Computed values

Within r²SCAN, Sr3SnO4 (Cm, monoclinic) is found to have a volume of the unit cell of 274.6 Å³ and a number of formula units Z of 2.